Computed values

ZnSiAsP (space group No. 9) by HSE06 with spin–orbit coupling → electrical conductivity per relaxation time σ/τ of the undoped material in its most conductive direction at 900 K 0.00011 ×10¹⁸ per Ω m s, relaxation-time-normalized conductivity at 900 K (undoped, second-highest principal value) 9.8e-05 ×10¹⁸ per Ω m s, undoped electrical conductivity over relaxation time along the third principal axis at 900 K 8.8e-05 ×10¹⁸ per Ω m s
ordered Ge$_{0.4375}$Si$_{0.5625}$ (space group No. 1) by r2SCAN with spin–orbit coupling (remark: The undoped crystal's own electrons and holes change the coefficient by 10 μV/K or more up to 10¹⁹ per cm³ at 900 K, and the second set's often at heavier doping and lower temperature too. Those values hang on the gap, and on giving electrons and holes the same relaxation time. r2SCAN usually makes a gap too narrow. HSE06 gives these bands a gap of 1.00 eV) → electrical conductivity per relaxation time σ/τ of the undoped material in its most conductive direction at 600 K 0.013 ×10¹⁸ per Ω m s, electrical conductivity per relaxation time σ/τ of the undoped material in its most conductive direction at 900 K 0.23 ×10¹⁸ per Ω m s, relaxation-time-normalized conductivity at 600 K (undoped, second-highest principal value) 0.013 ×10¹⁸ per Ω m s, relaxation-time-normalized conductivity at 900 K (undoped, second-highest principal value) 0.22 ×10¹⁸ per Ω m s, undoped electrical conductivity over relaxation time along the third principal axis at 600 K 0.011 ×10¹⁸ per Ω m s, undoped electrical conductivity over relaxation time along the third principal axis at 900 K 0.21 ×10¹⁸ per Ω m s
Pb$_{3}$SnTe$_{4}$ (space group No. 123) by r2SCAN with spin–orbit coupling (remark: The undoped crystal's own electrons and holes change the coefficient by 10 μV/K or more up to 10¹⁹ per cm³ at 300 K, up to 10¹⁹ at 600 K and up to 10²⁰ at 900 K, and the second set's often at heavier doping and lower temperature too. Those values, of which some even have their sign reversed, hang on the gap, and on giving electrons and holes the same relaxation time. r2SCAN usually makes a gap too narrow. HSE06 gives these bands a gap of 0.06 eV) → intrinsic a-axis conductivity normalised by the relaxation time τ at 300 K 1.2 ×10¹⁸ per Ω m s, intrinsic a-axis conductivity normalised by the relaxation time τ at 600 K 3.5 ×10¹⁸ per Ω m s, intrinsic a-axis conductivity normalised by the relaxation time τ at 900 K 7.5 ×10¹⁸ per Ω m s, ratio of c-axis electrical conductivity to relaxation time at 300 K without doping 1.4 ×10¹⁸ per Ω m s, ratio of c-axis electrical conductivity to relaxation time at 600 K without doping 3.8 ×10¹⁸ per Ω m s, ratio of c-axis electrical conductivity to relaxation time at 900 K without doping 7.5 ×10¹⁸ per Ω m s
Ta$_{2}$PdSe$_{6}$ (space group No. 12) by r2SCAN with spin–orbit coupling (remark: The undoped crystal's own electrons and holes change the coefficient by 10 μV/K or more up to 10²⁰ per cm³ at 300 K, up to 10²⁰ at 600 K and up to 10²¹ at 900 K, and the second set's often at heavier doping and lower temperature too. Those values, of which some even have their sign reversed, hang on the overlap, and on giving electrons and holes the same relaxation time. r2SCAN can close a real gap) → electrical conductivity per relaxation time σ/τ of the undoped material in its most conductive direction at 300 K 130 ×10¹⁸ per Ω m s, electrical conductivity per relaxation time σ/τ of the undoped material in its most conductive direction at 600 K 130 ×10¹⁸ per Ω m s, electrical conductivity per relaxation time σ/τ of the undoped material in its most conductive direction at 900 K 140 ×10¹⁸ per Ω m s, relaxation-time-normalized conductivity at 300 K (undoped, second-highest principal value) 16 ×10¹⁸ per Ω m s, relaxation-time-normalized conductivity at 600 K (undoped, second-highest principal value) 16 ×10¹⁸ per Ω m s, relaxation-time-normalized conductivity at 900 K (undoped, second-highest principal value) 15 ×10¹⁸ per Ω m s
Cu$_{2}$MgO$_{4}$ (space group No. 88) by r2SCAN with spin–orbit coupling (remark: The undoped crystal's own electrons and holes change the coefficient by 10 μV/K or more up to 10¹⁸ per cm³ at 600 K and up to 10¹⁹ at 900 K, and the second set's often at heavier doping and lower temperature too. Those values, of which some even have their sign reversed, hang on the gap, and on giving electrons and holes the same relaxation time. r2SCAN usually makes a gap too narrow; The holes are so heavy that they may hop rather than move in bands, which the calculation assumes) → ratio of electrical conductivity to relaxation time at 600 K without doping 0.0019 ×10¹⁸ per Ω m s, ratio of electrical conductivity to relaxation time at 900 K without doping 0.060 ×10¹⁸ per Ω m s
HfP$_{2}$ (space group No. 62) by HSE06 with spin–orbit coupling → intrinsic a-axis conductivity normalised by the relaxation time τ at 300 K 110 ×10¹⁸ per Ω m s, intrinsic a-axis conductivity normalised by the relaxation time τ at 600 K 110 ×10¹⁸ per Ω m s, intrinsic a-axis conductivity normalised by the relaxation time τ at 900 K 110 ×10¹⁸ per Ω m s, intrinsic b-axis conductivity per unit relaxation time (σ$_{b}$/τ) at T = 300 K 78 ×10¹⁸ per Ω m s, intrinsic b-axis conductivity per unit relaxation time (σ$_{b}$/τ) at T = 600 K 81 ×10¹⁸ per Ω m s, intrinsic b-axis conductivity per unit relaxation time (σ$_{b}$/τ) at T = 900 K 86 ×10¹⁸ per Ω m s
WC-type NbN (space group No. 187) by HSE06 with spin–orbit coupling → ratio of electrical conductivity to relaxation time at 300 K without doping 16 ×10¹⁸ per Ω m s, ratio of electrical conductivity to relaxation time at 600 K without doping 19 ×10¹⁸ per Ω m s, ratio of electrical conductivity to relaxation time at 900 K without doping 24 ×10¹⁸ per Ω m s
YSiTe$_{3}$ (space group No. 162) by r2SCAN with spin–orbit coupling (remark: The undoped crystal's own electrons and holes change the coefficient by 10 μV/K or more up to 10¹⁸ per cm³ at 900 K, and the second set's often at heavier doping and lower temperature too. Those values hang on the gap, and on giving electrons and holes the same relaxation time. r2SCAN usually makes a gap too narrow. HSE06 gives these bands a gap of 1.21 eV) → intrinsic a-axis conductivity normalised by the relaxation time τ at 600 K 0.0017 ×10¹⁸ per Ω m s, intrinsic a-axis conductivity normalised by the relaxation time τ at 900 K 0.056 ×10¹⁸ per Ω m s, ratio of c-axis electrical conductivity to relaxation time at 600 K without doping 0.00064 ×10¹⁸ per Ω m s, ratio of c-axis electrical conductivity to relaxation time at 900 K without doping 0.021 ×10¹⁸ per Ω m s
CuCd2GaS4 (space group Cm) by HSE06 with spin–orbit coupling → ratio of electrical conductivity to relaxation time at 600 K without doping 9.5e-05 ×10¹⁸ per Ω m s, ratio of electrical conductivity to relaxation time at 900 K without doping 0.0067 ×10¹⁸ per Ω m s
Ba$_{3}$ZnON$_{2}$ (space group No. 123) by HSE06 with spin–orbit coupling → intrinsic a-axis conductivity normalised by the relaxation time τ at 600 K 5.2e-05 ×10¹⁸ per Ω m s, intrinsic a-axis conductivity normalised by the relaxation time τ at 900 K 0.0058 ×10¹⁸ per Ω m s, ratio of c-axis electrical conductivity to relaxation time at 600 K without doping 7.6e-05 ×10¹⁸ per Ω m s, ratio of c-axis electrical conductivity to relaxation time at 900 K without doping 0.0079 ×10¹⁸ per Ω m s
TlNdSe$_{2}$ (space group No. 166) by r2SCAN with spin–orbit coupling → intrinsic a-axis conductivity normalised by the relaxation time τ at 900 K 0.0021 ×10¹⁸ per Ω m s, ratio of c-axis electrical conductivity to relaxation time at 900 K without doping 0.0022 ×10¹⁸ per Ω m s
HgGeTe (space group P3m1) by r2SCAN with spin–orbit coupling (remark: The undoped crystal's own electrons and holes change the coefficient by 10 μV/K or more up to 10²¹ per cm³ at 300 K, up to 10²¹ at 600 K and up to 10²¹ at 900 K, and the second set's often at heavier doping and lower temperature too. Those values, of which some even have their sign reversed, hang on the overlap, and on giving electrons and holes the same relaxation time. r2SCAN can close a real gap. HSE06 gives these bands no gap) → ratio of electrical conductivity to relaxation time at 300 K without doping 290 ×10¹⁸ per Ω m s, ratio of electrical conductivity to relaxation time at 600 K without doping 290 ×10¹⁸ per Ω m s, ratio of electrical conductivity to relaxation time at 900 K without doping 290 ×10¹⁸ per Ω m s
ZnInPS (space group No. 160) by HSE06 with spin–orbit coupling → intrinsic a-axis conductivity normalised by the relaxation time τ at 900 K 0.00016 ×10¹⁸ per Ω m s, ratio of c-axis electrical conductivity to relaxation time at 900 K without doping 0.00012 ×10¹⁸ per Ω m s
tetragonal TlS (space group I4/mcm) by r2SCAN with spin–orbit coupling (remark: The undoped crystal's own electrons and holes change the coefficient by 10 μV/K or more up to 10¹⁸ per cm³ at 600 K and up to 10¹⁹ at 900 K, and the second set's often at heavier doping and lower temperature too. Those values, of which some even have their sign reversed, hang on the gap, and on giving electrons and holes the same relaxation time. r2SCAN usually makes a gap too narrow. HSE06 gives these bands a gap of 1.04 eV) → intrinsic a-axis conductivity normalised by the relaxation time τ at 300 K 1.8e-05 ×10¹⁸ per Ω m s, intrinsic a-axis conductivity normalised by the relaxation time τ at 600 K 0.017 ×10¹⁸ per Ω m s, intrinsic a-axis conductivity normalised by the relaxation time τ at 900 K 0.21 ×10¹⁸ per Ω m s, ratio of c-axis electrical conductivity to relaxation time at 300 K without doping 1.8e-05 ×10¹⁸ per Ω m s, ratio of c-axis electrical conductivity to relaxation time at 600 K without doping 0.017 ×10¹⁸ per Ω m s, ratio of c-axis electrical conductivity to relaxation time at 900 K without doping 0.22 ×10¹⁸ per Ω m s
SrGaSn (space group No. 194) by r2SCAN with spin–orbit coupling (remark: The undoped crystal's own electrons and holes change the coefficient by 10 μV/K or more up to 10²¹ per cm³ at 300 K, up to 10²¹ at 600 K and up to 10²¹ at 900 K, and the second set's often at heavier doping and lower temperature too. Those values, of which some even have their sign reversed, hang on the overlap, and on giving electrons and holes the same relaxation time. r2SCAN can close a real gap. HSE06 gives these bands no gap) → intrinsic a-axis conductivity normalised by the relaxation time τ at 300 K 52 ×10¹⁸ per Ω m s, intrinsic a-axis conductivity normalised by the relaxation time τ at 600 K 54 ×10¹⁸ per Ω m s, intrinsic a-axis conductivity normalised by the relaxation time τ at 900 K 57 ×10¹⁸ per Ω m s, ratio of c-axis electrical conductivity to relaxation time at 300 K without doping 120 ×10¹⁸ per Ω m s, ratio of c-axis electrical conductivity to relaxation time at 600 K without doping 120 ×10¹⁸ per Ω m s, ratio of c-axis electrical conductivity to relaxation time at 900 K without doping 120 ×10¹⁸ per Ω m s
Bi3AsTe3 (space group P21/m) by r2SCAN with spin–orbit coupling (remark: The undoped crystal's own electrons and holes change the coefficient by 10 μV/K or more up to 10²⁰ per cm³ at 300 K, up to 10²¹ at 600 K and up to 10²¹ at 900 K, and the second set's often at heavier doping and lower temperature too. Those values, of which some even have their sign reversed, hang on the overlap, and on giving electrons and holes the same relaxation time. r2SCAN can close a real gap. HSE06 gives these bands no gap) → ratio of electrical conductivity to relaxation time at 300 K without doping 9.5 ×10¹⁸ per Ω m s, ratio of electrical conductivity to relaxation time at 600 K without doping 17 ×10¹⁸ per Ω m s, ratio of electrical conductivity to relaxation time at 900 K without doping 28 ×10¹⁸ per Ω m s
NaPt$_{3}$O$_{4}$ (space group No. 223) by r2SCAN with spin–orbit coupling (remark: The undoped crystal's own electrons and holes change the coefficient by 10 μV/K or more up to 10²¹ per cm³ at 300 K, up to 10²¹ at 600 K and up to 10²¹ at 900 K, and the second set's often at heavier doping and lower temperature too. Those values hang on the overlap, and on giving electrons and holes the same relaxation time. r2SCAN can close a real gap) → ratio of electrical conductivity to relaxation time at 300 K without doping 330 ×10¹⁸ per Ω m s, ratio of electrical conductivity to relaxation time at 600 K without doping 320 ×10¹⁸ per Ω m s, ratio of electrical conductivity to relaxation time at 900 K without doping 320 ×10¹⁸ per Ω m s